Calculated properties

Compound & Functional & Remark & Result \\
\hline
orthorhombic nickel germanide (001) on top of tetragonal silver indium telluride (001) & r2SCAN+rVV10 & this method failed a lab check: work of separation & work of separation 1.32 J/m2 \\
cubic calcium fluoride (110) on top of orthorhombic gadolinium aluminate (001) & r2SCAN+rVV10 & - & work of separation 1.29 J/m2; smallest cross-interface atomic separation 2.22 Å; interfacial dipole energy -1.78 eV \\
orthorhombic V$_3$B$_4$ (112) on top of monoclinic zirconia (11$\bar{1}$) & r2SCAN+rVV10 & this method failed a lab check: work of separation & work of separation 1.68 J/m2 \\
orthorhombic Ag$_3$Sn (100) on top of cubic yttrium platinum antimonide (110) & r2SCAN+rVV10 & this method failed a lab check: work of separation & work of separation 1.56 J/m2 \\
orthorhombic zinc orthostannate (101) [spinel (111)] on top of rhombohedral calcium stannate (01$\bar{1}$2) & r2SCAN+rVV10 & - & work of separation 1.66 J/m2; smallest cross-interface atomic separation 1.93 Å; interfacial dipole energy -0.129 eV \\
I4/mcm Zr2Ni(101) on Pnma SrZnO2(101) & r2SCAN+rVV10 & this method failed a lab check: work of separation & work of separation 2.45 J/m2 \\
P-4m2 InGaAs2(100) [zincblende (110)] on Fm-3m PbTe(110), fit 3 & r2SCAN+rVV10 & - & work of separation 0.463 J/m2; smallest cross-interface atomic separation 2.65 Å; interfacial dipole energy 0.354 eV \\
P-3m1 PdTe2(0001) on Fd-3m HfMo2(111) & r2SCAN+rVV10 & - & work of separation 2.87 J/m2; smallest cross-interface atomic separation 2.60 Å; Φ(PdTe$_2$) − Φ(HfMo$_2$) 1.17 eV \\
cubic yttrium oxide (110) on top of tetragonal AlInAs$_2$ (112) [zincblende (110)] & r2SCAN+rVV10 & - & work of separation 0.86 J/m2; smallest cross-interface atomic separation 1.77 Å; interfacial dipole energy -1.89 eV \\
R-3m B6P(01-12) on P63/mmc MoTe2(0001), fit 2 & r2SCAN+rVV10 & - & work of separation 0.500 J/m2; smallest cross-interface atomic separation 2.42 Å; interfacial dipole energy 0.114 eV \\
orthorhombic nickel monosilicide (001) on top of orthorhombic Pt$_3$Ge$_2$ (100) & r2SCAN+rVV10 & - & work of separation 3.11 J/m2; smallest cross-interface atomic separation 2.37 Å; Φ(NiSi) − Φ(Pt$_3$Ge$_2$) -0.44 eV \\
tetragonal protactinium (110) on top of indium monoselenide (0001) [P$\bar{6}$m2] & r2SCAN+rVV10 & this method failed a lab check: work of separation & work of separation 1.53 J/m2 \\
trigonal germanium dioxide (10$\bar{1}$1) on top of cubic Ca$_3$BiN (110) & r2SCAN+rVV10 & - & work of separation 1.98 J/m2; smallest cross-interface atomic separation 1.77 Å; interfacial dipole energy 3.63 eV \\
cubic niobium-tin (110) on top of cubic indium antimonide (110) & r2SCAN+rVV10 & this method failed a lab check: work of separation & work of separation 2.92 J/m2 \\
K(110) on B-ended ZrB2(0001) (aluminium diboride structure) & r2SCAN+rVV10 & - & work of separation 1.94 J/m2; work of adhesion (capped at twice the metal surface energy) 0.26 J/m2; contact angle θ 0 °; interfacial distance 2.39 Å \\
rhombohedral B$_{13}$C$_2$ (0001) on top of tetragonal titanium trialuminide (101), lattice match 4 & r2SCAN+rVV10 & - & work of separation 4.17 J/m2; smallest cross-interface atomic separation 2.02 Å; Φ(B$_{13}$C$_2$) − Φ(TiAl$_3$) 0.469 eV \\